Formula, Symmetry, Theory, Result
La₇Rh₅, "C2/m, No. 12", DFT-r2SCAN, cell volume V (24 atoms) 664.8 Å³
Pd₄Al, "I4/m, No. 87", DFT-PBE, cell volume V (Z = 2) 149.9 Å³
Sb4SeTe5, P1, PET-OMat-S+D3(BJ) (machine-learned potential), cell volume V (10 atoms) 308.4 Å³
KCo₂As₂, "I4/mmm, No. 139", DFT-r2SCAN, cell volume V 191.5 Å³; number of atoms in the cell 10; volume per atom 19.15 Å³